Calculated properties

## PtBiTe (space group Pmn21), +2.4% uniaxial strain along [001], other dimensions held
r2SCAN results
lowest Γ-point phonon frequency excluding acoustic modes (imaginary reported as negative): 53.94 cm^-1

## Mn2Pt3Al (space group P4mm)
PET-OMat-S (machine-learned potential) results
lowest Γ-point phonon frequency excluding acoustic modes (imaginary reported as negative): 66.99 cm^-1

## AlAsSiSe (space group P3m1), +2% uniaxial strain along [11-20]
PET-MAD-S 1.6+D3(BJ) (machine-learned potential) results
lowest Γ-point phonon frequency excluding acoustic modes (imaginary reported as negative): 71.65 cm^-1

## Au4Ag3 (space group I4/mmm)
PBEsol results
lowest Γ-point phonon frequency excluding acoustic modes (imaginary reported as negative): 37.93 cm^-1

## Sr2GeSiN4 (space group I-4)
r2SCAN results
lowest Γ-point phonon frequency excluding acoustic modes (imaginary reported as negative): 131.5 cm^-1
direction-averaged optical dielectric constant: 4.982
polarization-averaged long-wavelength refractive index: 2.232
refractive index difference ne − no: -0.087

## Zr2AuAl (space group I4/mmm)
MACE-MPA-0 (machine-learned potential) results
lowest Γ-point phonon frequency excluding acoustic modes (imaginary reported as negative): 83.42 cm^-1

## Ca2ZnSi (space group Amm2)
PBEsol results
lowest Γ-point phonon frequency excluding acoustic modes (imaginary reported as negative): 133.8 cm^-1
EPC constant λ: 0.223
electronic mean free path at T = 300 K: 8.692 nm

## Ba2Ca2P2O (space group I4/mmm)
MACE-MPA-0 (machine-learned potential) results
lowest Γ-point phonon frequency excluding acoustic modes (imaginary reported as negative): 73.22 cm^-1

## Mg3Al2O6 (space group R3m)
PBEsol results
lowest Γ-point phonon frequency excluding acoustic modes (imaginary reported as negative): 80.51 cm^-1
direction-averaged optical dielectric constant: 3.195
polarization-averaged long-wavelength refractive index: 1.787
refractive index difference ne − no: -0.022

## ErPdSb (space group F-43m)
HSE06 results
lowest Γ-point phonon frequency excluding acoustic modes (imaginary reported as negative): 142.8 cm^-1

## La3ZnGa2 (space group P4/mmm)
PBEsol results
lowest Γ-point phonon frequency excluding acoustic modes (imaginary reported as negative): 60.35 cm^-1

## Ca2Ir4LiSi3 (space group P-4m2)
SevenNet-l3i5 (machine-learned potential) results
lowest Γ-point phonon frequency excluding acoustic modes (imaginary reported as negative): 57.35 cm^-1